First-principles data

compound & symmetry & theory & remark & result \\
\hline
Fr$_{2}$RbBr$_{3}$ & P$\bar{3}$m1 & r2SCAN+rVV10 & - & unit cell volume (6 atoms) 278.8 Å³ \\
LuTl$_{2}$ & Cmmm & DFT-r2SCAN & - & unit cell volume (12 atoms) 307.4 Å³; volume per atom 25.62 Å³ \\
Sn$_{3}$Te$_{2}$Se & Pnma & r2SCAN+rVV10 & - & unit cell volume 735.1 Å³; number of formula units Z 4 \\
ScMnO$_{3}$ & P2$_{1}$/c & DFT-r2SCAN & not the ground state & unit cell volume (20 atoms) 208.6 Å³; volume per atom 10.43 Å³ \\
SrMg2S3 & P-3m1 & DFT-PBEsol & - & unit cell volume (6 atoms) 121.4 Å³ \\
PdCrO$_{4}$ & I4$_{1}$md & DFT-PBEsol & - & unit cell volume 237.4 Å³; number of atoms in the cell 24 \\
TaZrTi$_{2}$N$_{4}$ & C2/m & SevenNet-l3i5 (machine-learned potential) & - & unit cell volume 168.3 Å³; number of formula units Z 2 \\
FeCoNi & Imm2 & DFT-PBEsol & - & unit cell volume (6 atoms) 64.07 Å³ \\
ZrNb3Co & R3m & DFT-r2SCAN & - & unit cell volume (hexagonal axes, Z = 3) 255.3 Å³ \\
ReW$_{3}$Se$_{7}$Te & P3m1 & optB88-vdW & - & unit cell volume 259.4 Å³; number of formula units Z 1 \\
chalcopyrite CdSnP$_{2}$ & I$\bar{4}$2d & DFT-HSE06 & - & unit cell volume (Z = 4) 407.7 Å³ \\
WRuAl$_{2}$ & Amm2 & rev-vdW-DF2 & - & unit cell volume (Z = 4) 233.1 Å³ \\